First-principles data

Calculations on C<sub>20</sub>H<sub>18</sub>N<sub>2</sub>O<sub>6</sub> (P-1) with r2SCAN+rVV10 yield a N 2p orbital occupancy per atom of 3.1 and an occupied N 2p band center relative to the valence band maximum of -5.51 eV.
Calculations on Cu<sub>2</sub>ZrTe<sub>2</sub>S (C2/m) with r²SCAN yield a hole effective mass along [010] of 0.14 m0, a m<sub>h</sub>* (7° from c) of 0.92 m0 and a m<sub>h</sub> at 7° to the (100) plane normal of 1.9 m0.
Calculations on Ca<sub>6</sub>PdPt<sub>2</sub> (Immm) with r²SCAN yield an imaginary part of the dielectric constant due to interband transitions at 0.5 eV of 17, an imaginary part of the dielectric constant due to interband transitions at 0.75 eV of 27, an imaginary part of the dielectric constant due to interband transitions at 1 eV of 30, an imaginary part of the dielectric constant due to interband transitions at 1.25 eV of 32, an imaginary part of the dielectric constant due to interband transitions at 1.5 eV of 29 and an imaginary part of the dielectric constant due to interband transitions at 2 eV of 15.
With r²SCAN, we obtain for Hf<sub>2</sub>PdSb<sub>3</sub> (P-4m2) a computed electronic band gap of 0.00 eV.
With PET-OMat-S (machine-learned potential), we obtain for Hf<sub>4</sub>Ru<sub>8</sub>SnGe<sub>3</sub> (Pm-3m) a lowest zone-center optical phonon frequency (negative if imaginary) of 110.8 cm-1.
With r²SCAN, we obtain for TiPd<sub>2</sub>Au<sub>3</sub> (P2<sub>1</sub>/m) a Ti 3d orbital occupancy per atom of 2.7, an occupied Ti 3d band center relative to the Fermi level of -2.51 eV, a Pd 4d orbital occupancy per atom of 9.3, an occupied Pd 4d band center relative to the Fermi level of -3.01 eV, an Au 5d orbital occupancy per atom of 9.7 and an occupied Au 5d band center relative to the Fermi level of -4.87 eV.
With r2SCAN+U and r2SCAN, we obtain for La<sub>4</sub>NiO<sub>8</sub> (Cmmm) an average ion-clamped dielectric constant of 5.76.
Calculations on Mg<sub>2</sub>Pd<sub>9</sub>Sn (I4mm) with r²SCAN yield a bare conduction-electron plasma energy E<sub>p</sub> of 3.61 eV, a lowest bare plasma energy over all polarisations of 3.43 eV, a −ε<sub>1</sub>/ε<sub>2</sub> at 633 nm of 0.53, a solar absorptance of an opaque sample of 34 %, a visible transmittance T<sub>vis</sub> at a film thickness of 10 nm of 26 % and a hyperbolic bandwidth of 0.00 eV.
With r²SCAN, we obtain for the 99Ru Mössbauer spectrum of Ru2Pt (P-3m1) a chemical isomer shift of Ru relative to ruthenium metal of -0.05 mm/s, a nuclear quadrupole coupling constant of ruthenium of 0.15 mm/s, an electric field gradient (EFG) V<sub>zz</sub> at ruthenium nuclei of 1.96 ×10²¹ V/m² and an EFG asymmetry (Ru) of 0.00.
With r²SCAN, we obtain for RbNaPtS2 (Cmc21) a computed smallest valence-to-conduction band separation at the same k-point of 2.08 eV and a bandgap calculated with spin–orbit coupling (SOC) of 1.45 eV.
Calculations on the (100) surface of post-aragonite barium carbonate with r²SCAN yield a surface energy σ of 0.35 J/m².
With r²SCAN, we obtain for MgWO4 (P2/c) an average Bader volume of Mg of 4.7 Å^3, an average Bader volume of W of 9.0 Å^3 and an average Bader volume of O of 14.8 Å^3.
With r²SCAN, we obtain for Ti<sub>5</sub>AgSn<sub>3</sub> (P6<sub>3</sub>/mcm) a total DOS at the Fermi energy calculated with SOC of 0.61 per eV per atom.
With PBEsol, we obtain for Ge<sub>3</sub>Si<sub>7</sub> (R3m) (+0.75% biaxial strain parallel to (0001)) a lowest zone-center optical phonon frequency (negative if imaginary) of 60.64 cm-1.
With r2SCAN+rVV10, we obtain for C<sub>5</sub>H<sub>16</sub>CdCl<sub>2</sub>O<sub>9</sub>P<sub>2</sub> (P-1) a hull distance of 158 meV atom⁻¹, a cohesive energy E<sub>c</sub> of 4.10 eV atom⁻¹ and a mass density of 2.17 g/cc.
With r²SCAN, we obtain for Y2HfSe5 (Pnma) an electron effective mass of 0.74 m0.